First-principles data

DFT-r2SCAN run on MoN in P6_3/mmc, No. 194, dilute Ba-on-Mo substitution (Ba_Mo) (remark: with a chemical potential of 0.0 eV for the replaced atom) finished: E_sol relative to the pure solute element = 4.37 eV
DFT-r2SCAN run on α-Sn, dilute Al dopant (remark: it replaces Sn) finished: E_sol relative to the pure solute element = 0.22 eV, dissolution enthalpy under solute-saturated conditions = 0.22 eV, volume change of the host lattice = -13.2 Å³ per solute atom
DFT-r2SCAN run on PbOsO3 in Fd-3m, dilute V solute (remark: it replaces Os; with a chemical potential of 0.0 eV for the replaced atom) finished: E_sol relative to the pure solute element = -4.81 eV
r2SCAN+rVV10 run on LaScSb in I4/mmm, No. 139, dilute Rh dopant (remark: it replaces Sb; with a chemical potential of -3.01 eV for the replaced atom) finished: E_sol relative to the pure solute element = -1.24 eV